formula & space group & theory & remark & result \\
\hline
CaAgCuCl$_4$ (calcium silver copper chloride) & #8 & r²SCAN & - & volume of the conventional unit cell 333.5 Å³; number of formula units Z 2 \\
CuSc$_2$CrO$_6$ (copper scandium chromium oxide) & #12 & HSE06 & - & volume of the conventional unit cell 217.6 Å³; number of atoms in the cell 20 \\
Na$_4$SeS$_5$ & #8 & PBEsol & - & volume of the conventional unit cell 418.2 Å³; number of formula units Z 2 \\
Ag-Au-Al compound AgAu$_3$Al$_4$ & #107 & EAM (force field) & doubtful: it relaxed to a cell whose proportions differ from the given one's by over 8% & volume of the conventional unit cell 279.3 Å³; number of formula units Z 2 \\
CsLi$_2$As (cesium lithium arsenide) & #166 & r²SCAN & - & volume of the conventional unit cell (hexagonal axes, 12 atoms) 327.0 Å³ \\
ordered Cs$_{0.5}$Rb$_{0.5}$LiHgTe$_2$ & #35 & vdW-DF3-opt2 & - & volume of the conventional unit cell 694.6 Å³; number of atoms in the cell 20 \\
Sc$_3$Al$_2$BN$_6$ & #8 & PBEsol & - & volume of the conventional unit cell (Z = 2) 285.8 Å³ \\
SrCaSc2O5 & P212121 & r²SCAN & - & volume of the conventional unit cell 513.0 Å³; number of atoms in the cell 36; volume per atom 14.25 Å³ \\